## MnI₃ (space group C2/m, monoclinic)
r2SCAN+U+rVV10 results
formation energy relative to the convex hull: 105 meV atom⁻¹
electronic density of states at the Fermi level N(E_F): 0.74 per eV per atom
band value of the electronic specific heat coefficient: 7.00 mJ/(mol K²)
density ρ: 5.24 g/cm^3
E_form (SOC): -0.538 eV atom⁻¹

## SnMgTe₂ (space group P3m1, trigonal)
r2SCAN+rVV10 results
vibrational contribution to the entropy at 50 K: 36.4 J/(mol K)
vibrational contribution to the entropy at 100 K: 80.8 J/(mol K)
vibrational contribution to the entropy at 200 K: 140.0 J/(mol K)
vibrational contribution to the entropy at 298 K: 177.6 J/(mol K)
vibrational contribution to the entropy at 600 K: 246.0 J/(mol K)
vibrational contribution to the entropy at 1000 K: 296.4 J/(mol K)

## Rh₃NiNa₂F₁₂ (space group R3̄m, rhombohedral)
r2SCAN+U results
formation energy relative to the convex hull: 120 meV atom⁻¹
electronic density of states at the Fermi level N(E_F): 0.24 per eV per atom
band value of the electronic specific heat coefficient: 10.1 mJ/(mol K²)
density ρ: 3.73 g/cm^3

## Ti6Al2O (space group P-3m1)
PBEsol+DMFT results
Sommerfeld coefficient γ: 24.156 mJ/(mol K²)

## Ac₂CaSi₂ (space group P4/mbm, tetragonal)
r²SCAN results
formation energy relative to the convex hull: 0.0 meV atom⁻¹
E_coh: 4.38 eV atom⁻¹
electronic density of states at the Fermi level N(E_F): 0.26 per eV per atom
band value of the electronic specific heat coefficient: 3.05 mJ/(mol K²)
density ρ: 6.04 g/cm^3
E_form (SOC): -0.683 eV atom⁻¹

## GeSi₃ (space group P6̄m2, hexagonal)
PET-OMAD-S (machine-learned potential) results
third-law entropy at 298.15 K: 94.24 J/(mol K)

## Ti4MoCo (space group P3m1), double counting: fixed, bands: pbesol, kelvin: 600
PBEsol+DMFT at 600 K with a fixed double counting results
smaller of the magnetic-ion shares of the valence and conduction band edge states in DMFT, taken as 0 when no gap exists or a wide band sets it: 0.00 %
electronic heat capacity coefficient by DMFT: 29.34 mJ/(mol K²)

## TiS (space group P6₃/mmc, hexagonal), [11̄00] axis strained uniaxially by -3.6%
PBEsol+DMFT results
Sommerfeld coefficient γ: 2.638 mJ/(mol K²)

## Ta₂Zr₃Hf₂ZnO₁₆ (space group P1, triclinic), element: Zn
r2SCAN, harmonic results
ratio of the frequencies just above and just below the lowest phonon gap in r2SCAN (1 for a gapless spectrum): 1
E_ZPE (r2SCAN): 69.1 meV atom⁻¹
vibrational contribution to the entropy at 298 K using the r²SCAN functional: 437 J/(mol K)
average vibrational frequency of Zn (r2SCAN): 156 cm-1
average force constant of the Zn atoms from the r2SCAN meta-GGA: 119 N/m
RMS displacement of Zn along one axis at 0 K (r2SCAN): 0.0446 angstrom

## RhZr₃Se (space group Cmcm, orthorhombic)
r²SCAN results
formation energy relative to the convex hull: 76 meV atom⁻¹
E_coh: 5.92 eV atom⁻¹
electronic density of states at the Fermi level N(E_F): 0.42 per eV per atom
band value of the electronic specific heat coefficient: 4.95 mJ/(mol K²)
density ρ: 7.24 g/cm^3

## Ti₂ThO₆ (space group C2/c, monoclinic)
r²SCAN results
vibrational contribution to the entropy at 50 K: 10.8 J/(mol K)
vibrational contribution to the entropy at 100 K: 40.5 J/(mol K)
vibrational contribution to the entropy at 200 K: 108.0 J/(mol K)
vibrational contribution to the entropy at 298 K: 169.2 J/(mol K)
vibrational contribution to the entropy at 600 K: 303.3 J/(mol K)
vibrational contribution to the entropy at 1000 K: 412.2 J/(mol K)

## MgP₂O₆ (space group C2/c, monoclinic)
r²SCAN results
vibrational contribution to the entropy at 50 K: 6.3 J/(mol K)
vibrational contribution to the entropy at 100 K: 27.9 J/(mol K)
vibrational contribution to the entropy at 200 K: 80.1 J/(mol K)
vibrational contribution to the entropy at 298 K: 128.7 J/(mol K)
vibrational contribution to the entropy at 600 K: 244.8 J/(mol K)
vibrational contribution to the entropy at 1000 K: 347.4 J/(mol K)

## FeTi2Te4 (space group C2/m)
PBEsol+DMFT results
Sommerfeld coefficient γ: 18.697 mJ/(mol K²)

## delafossite CoPdO₂ (space group R3̄m, rhombohedral)
GGA-PBEsol results
lowest Γ-point phonon frequency excluding acoustic modes (imaginary reported as negative): 160.9 cm-1
isotropically averaged linear thermal expansion coefficient (TEC) at 300 K: 6.205 ppm/K
α_⊥c(300 K): 6.937 ppm/K
c-axis coefficient of thermal expansion (CTE) at 300 K: 4.741 ppm/K
thermodynamic Grüneisen parameter γ_th at 300 K: 1.420
molar heat capacity at constant pressure and 300 K: 72.36 J/(mol K)

## WTi₂ (space group P2₁/m, monoclinic)
r²SCAN results
formation energy relative to the convex hull: 77 meV atom⁻¹
E_coh: 5.74 eV atom⁻¹
electronic density of states at the Fermi level N(E_F): 1.19 per eV per atom
band value of the electronic specific heat coefficient: 8.43 mJ/(mol K²)
density ρ: 9.38 g/cm^3
E_form (SOC): 0.050 eV atom⁻¹

## GaZn₂Sc₆ (space group Immm, orthorhombic)
r²SCAN results
formation energy relative to the convex hull: 65 meV atom⁻¹
E_coh: 3.64 eV atom⁻¹
electronic density of states at the Fermi level N(E_F): 0.83 per eV per atom
band value of the electronic specific heat coefficient: 17.73 mJ/(mol K²)
density ρ: 4.11 g/cm^3

## CoRhScGe (space group F4̄3m, cubic), at p = 15 GPa
PBEsol+DMFT results
Sommerfeld coefficient γ: 25.404 mJ/(mol K²)

## BiInTi₄N₂ (space group P6̄m2, hexagonal)
r²SCAN results
formation energy relative to the convex hull: 110 meV atom⁻¹
E_coh: 5.18 eV atom⁻¹
electronic density of states at the Fermi level N(E_F): 0.61 per eV per atom
band value of the electronic specific heat coefficient: 11.44 mJ/(mol K²)
density ρ: 7.52 g/cm^3
E_form (SOC): -1.044 eV atom⁻¹

## wurtzite MgO
a learned potential, harmonic, on a structure that the potential relaxed and DFT didn't results
edge ratio ν_high/ν_low of the lowest-lying vibrational band gap predicted by an ML potential (1 for a gapless spectrum): 1
zero-point vibrational energy (ZPVE) from a machine-learning interatomic potential: 76.9 meV atom⁻¹
vibrational entropy at 298 K by a learned potential: 28.6 J/(mol K)
experimental value: MgO (Fm-3m): standard entropy 26.97 J/(mol K) (298 K)

## Co₂FeTa (space group P4/mmm, tetragonal)
r²SCAN results
formation energy relative to the convex hull: 181 meV atom⁻¹
E_coh: 5.55 eV atom⁻¹
electronic density of states at the Fermi level N(E_F): 0.62 per eV per atom
band value of the electronic specific heat coefficient: 5.80 mJ/(mol K²)
density ρ: 12.08 g/cm^3
E_form (SOC): -0.039 eV atom⁻¹

## (110) AlNiCoNb surface (space group F4̄3m, cubic), slab thickness = 6.3 Å
PBEsol+DMFT results
Sommerfeld coefficient γ: 8.348 mJ/(mol K²)

## Cu₄Pt₅Mn (space group Pmma, orthorhombic)
r²SCAN results
formation energy relative to the convex hull: 51 meV atom⁻¹
E_coh: 4.98 eV atom⁻¹
electronic density of states at the Fermi level N(E_F): 0.50 per eV per atom
band value of the electronic specific heat coefficient: 11.8 mJ/(mol K²)
density ρ: 15.57 g/cm^3
E_form (SOC): -0.239 eV atom⁻¹

## A15 AuTi₃
PBEsol+DMFT results
Sommerfeld coefficient γ: 10.636 mJ/(mol K²)

## MgIn2Ga2 (space group P4/mbm)
r²SCAN results
formation energy relative to the convex hull: 98 meV atom⁻¹
E_coh: 2.43 eV atom⁻¹
electronic density of states at the Fermi level N(E_F): 0.42 per eV per atom
band value of the electronic specific heat coefficient: 4.95 mJ/(mol K²)
density ρ: 5.94 g/cm^3

## TiHfB₄ (space group Immm, orthorhombic)
r²SCAN results
formation energy relative to the convex hull: 28 meV atom⁻¹
E_coh: 7.03 eV atom⁻¹
electronic density of states at the Fermi level N(E_F): 0.11 per eV per atom
band value of the electronic specific heat coefficient: 1.50 mJ/(mol K²)
density ρ: 8.06 g/cm^3
E_form (SOC): -1.065 eV atom⁻¹

## Ag2ZnSiSe2S2 (space group C2)
harmonic phonons in HSE06 (as a correction to r2SCAN's) results
S_vib (298 K, HSE06): 289.6 J/(mol K)
lattice heat capacity at 298 K from HSE06 harmonic phonons: 182.4 J/(mol K)
ω_upper/ω_lower of the lowest phonon gap (HSE06, 1 if none): 1.08
maximum HSE06 phonon frequency at Γ (no NAC): 499 cm-1
largest imaginary phonon frequency (HSE06, given as negative, 0 if none): 0 cm-1
HSE06 frequency of the softest zone-centre optic mode (negative when imaginary): 48 cm-1

## MoPt2-type VPt2 (space group Immm)
PBEsol+DMFT results
Sommerfeld coefficient γ: 6.099 mJ/(mol K²)

## Fe2Al3 (space group I4/mmm)
r²SCAN results
formation energy relative to the convex hull: 56 meV atom⁻¹
E_coh: 4.22 eV atom⁻¹
electronic density of states at the Fermi level N(E_F): 0.54 per eV per atom
band value of the electronic specific heat coefficient: 6.40 mJ/(mol K²)
density ρ: 5.15 g/cm^3

## NiCu₂GeSe₄ (space group C2, monoclinic)
r²SCAN results
formation energy relative to the convex hull: 30 meV atom⁻¹
E_coh: 3.60 eV atom⁻¹
electronic density of states at the Fermi level N(E_F): 0.10 per eV per atom
band value of the electronic specific heat coefficient: 1.84 mJ/(mol K²)
density ρ: 5.67 g/cm^3

## Zr₃PSe₃ (space group P2₁/m, monoclinic)
r²SCAN results
formation energy relative to the convex hull: 37 meV atom⁻¹
E_coh: 5.60 eV atom⁻¹
electronic density of states at the Fermi level N(E_F): 0.36 per eV per atom
band value of the electronic specific heat coefficient: 5.95 mJ/(mol K²)
density ρ: 5.76 g/cm^3

## Pt₅Co₆Ir (space group Cmmm, orthorhombic)
PBEsol+DMFT results
Sommerfeld coefficient γ: 192.8 mJ/(mol K²)

## AlFe₃Ti₂ (space group P6₃/mmc, hexagonal)
r²SCAN results
formation energy relative to the convex hull: 0.0 meV atom⁻¹
E_coh: 4.80 eV atom⁻¹
electronic density of states at the Fermi level N(E_F): 0.44 per eV per atom
band value of the electronic specific heat coefficient: 6.30 mJ/(mol K²)
density ρ: 5.94 g/cm^3